Calculations on inverse spinel MgGa2O4 (#74) with r2SCAN yield a total magnetic moment per formula unit of 0.00 μB. With r²SCAN+rVV10, we obtain for KCdAs (P63/mmc) a total magnetic moment per formula unit of 0.00 μB. With r²SCAN+U, we obtain for Li2Ni3AsO8 (#148) (remark: the magnetic order is undecided) a total magnetic moment of 3.00 μB per formula unit. Calculations on CoIr (#164) with vdW-DF-cx (remark: other calculations of this phase find no net moment) yield a magnetic moment per formula unit of 1.57 μB. With r²SCAN+D4, we obtain for Ta4VO5(AsO4)5 (#85) a magnetic moment of 0.00 μB/formula unit. Calculations on Fe5Co2 (#2) with r2SCAN yield a net moment per formula unit of 17.03 μB. Calculations on Y6Co4AgAu (#139) with PBEsol+SOC (remark: another spin order may be lower) yield a magnetic moment of 1.47 μB per formula unit. Calculations on Mn3Si (Fm-3m) with PBEsol (remark: doubtful) yield a magnetic moment of 1.09 μB/formula unit. Calculations on Na2InBO4 (I-4) with r2SCAN yield a net magnetic moment per formula unit of 0.00 μB. With r2SCAN, we obtain for Cs6GaSb3 (P21/m) a magnetic moment per formula unit of 0.00 μB. Calculations on reidite (ZrSiO4) with HSE06 yield a net magnetic moment of 0.00 μB/formula unit. Calculations on Sc3Ru (#121) with r2SCAN yield a total magnetic moment per formula unit of 0.6 μB. With r2SCAN, we obtain for Sc8Zr2In (#12) a net magnetic moment per formula unit of 2.16 μB. With PBEsol, we obtain for BaMg2Hg2 (#139) a total spin moment of 0.00 μB per formula unit. Calculations on TeSO (#2) with r2SCAN yield a total magnetic moment of 0.00 μB per formula unit. Calculations on VCr7Co4As12 (#6) with PBE (remark: another spin order may be lower) yield a magnetic moment of 3.34 μB/formula unit. Calculations on MnRh3H4 (#221) with r2SCAN yield a net magnetic moment per formula unit of 5.78 μB. Calculations on Na5Ni3O8 (C2/m) with r2SCAN (remark: the magnetic order is undecided) yield a magnetic moment of 1.00 μB per formula unit. Calculations on antiperovskite Ca3BiN (Pm-3m) with PBE yield a total magnetic moment of 0.00 μB per formula unit. Calculations on LiBi3O8 (#71) with r²SCAN+rVV10 yield a total spin moment of 0.00 μB per formula unit. With r²SCAN+rVV10, we obtain for Ce3Al (P63/mmc) (remark: in its own antiferromagnetic order) a net magnetic moment per formula unit of 0.00 μB. With RPBE, we obtain for Eu2W3O12 (#15) a net moment per formula unit of 12.00 μB. With r²SCAN+U, we obtain for Sr3CaMn2W2O12 (#1) a total magnetic moment of 0.00 μB/formula unit. Calculations on K2SiSeS2 (C2/m) with r²SCAN+rVV10 yield a total magnetic moment of 0.00 μB per formula unit. Calculations on Cu2Si2O5 (#1) with r²SCAN+U+rVV10 yield a total magnetic moment of 0.00 μB per formula unit. With HSE06+D3, we obtain for Cd2SnS4 (I-4) a net moment of 0.00 μB per formula unit. Calculations on K3Y3PaS8 (#166) with r²SCAN+rVV10 yield a magnetic moment of 1.00 μB per formula unit. With r2SCAN, we obtain for AcPdAs (#194) a magnetic moment per formula unit of 0.00 μB. Calculations on Ba3WN4 (#61) with HSE06 yield a net magnetic moment of 0.00 μB per formula unit. Calculations on Co2Ni8Zn (#12) with r2SCAN yield a total magnetic moment of 8.77 μB per formula unit. With r2SCAN, we obtain for Ti3Cu4Ga4 (#71) a net magnetic moment of 0.00 μB/formula unit. Calculations on Fe2Ga3Ge (Fd-3m) with r2SCAN yield a net moment of 0.00 μB/formula unit.